Simulation summary

formula; space group; system; method; result
CuCNSe; No. 160; -; PET-OMAD-S (machine-learned potential); "lowest ω_opt(Γ) (< 0 if imaginary) 105.7 cm^-1; αV/3 (300 K) 9.357 ppm/K; α⊥c(300 K) 18.94 ppm/K; c-axis coefficient of thermal expansion (CTE) at 300 K -9.817 ppm/K; Grüneisen constant γ at 300 K 0.628; Cp (300 K) 82.08 J/(mol K)"
NaBaP; No. 189; -; PET-OMAD-S (machine-learned potential); "lowest ω_opt(Γ) (< 0 if imaginary) 64.93 cm^-1; αV/3 (300 K) 15.55 ppm/K; Grüneisen constant γ at 300 K 1.108; Cp (300 K) 73.05 J/(mol K); third-law entropy at 298.15 K 115.89 J/(mol K)"
Sc₆AgTe₂; No. 189; -; r2SCAN meta-GGA; "convex hull distance ΔE_hull 20 meV atom⁻¹; cohesive energy per atom 4.17 eV/atom; DOS at the Fermi level 0.90 per eV per atom; bare Sommerfeld coefficient 19.17 mJ/(mol K²); density 5.15 g/cm³; energy of formation including the spin-orbit interaction -0.657 eV/atom"
Ti₃Co₂Au₃; No. 189; pressure: 4 GPa; PBEsol+DMFT; Sommerfeld constant 19.744 mJ/(mol K²)